Calculated properties

Sc3Os3BeSi2 (space group P-62m, no. 189)
functional: r2SCAN
cell volume V (9 atoms): 133.7 Å³
volume per atom: 14.85 Å³